DFT results

With DFT-r2SCAN, we obtain for monoclinic CsLuHfO4 [P2/c] a theoretical density of 6.80 g/cm^3, a formation energy with respect to competing phases of 35 meV/atom and an atomization energy per atom of 6.57 eV/atom.